Cu4MnS4 [I-42m, #121] by r²SCAN → bulk modulus 82 GPa
CsCr2Cl6 [P-31m] by r²SCAN+U+rVV10 → net magnetic moment 0.78 μB/atom